| formula | space group | functional | result |
|---|---|---|---|
| Ti2Zn3Al3 | Pmmm | r2SCAN, Reuss's bound at 300 K | BR (300 K, r2SCAN) 110.6 GPa |
| ordered Ga0.75Al0.25P0.5As0.5 | Fmm2 | r2SCAN | lowest zone-center optical phonon frequency (negative if imaginary) 98.72 cm⁻¹; average high-frequency dielectric constant 9.588; polarization-averaged long-wavelength refractive index 3.096 |